Simulation summary

monoclinic GaBr2I in C2/m was studied in rev-vdW-DF2, where its unit cell volume (8 atoms) equals 269.5 Å³ and its volume per atom equals 33.69 Å³.
Within rVV10, tetragonal TaNbSe in P4/nmm is found to have a unit cell volume (6 atoms) of 118.4 Å³.